DFT results

Cu2MnIn in Fm-3m was studied in DFT (r2SCAN), where its unit cell volume equals 235.4 Å³ and its number of formula units Z equals 4.
Within DFT (r2SCAN), orthorhombic Bi2SiO5 in Cmc21 is found to have a unit cell volume of 446.7 Å³ and a number of formula units Z of 4.